Calculated properties

tetragonal VInMgO4 (P41) | r2SCAN+U | formation energy relative to the convex hull: 47 meV atom⁻¹ | ρ_calc: 5.13 g cm⁻³
monoclinic C3H5F5O2S (P21/c) | r2SCAN+rVV10 | formation energy relative to the convex hull: 250 meV atom⁻¹ | E_coh: 4.06 eV/atom | ρ_calc: 2.21 g cm⁻³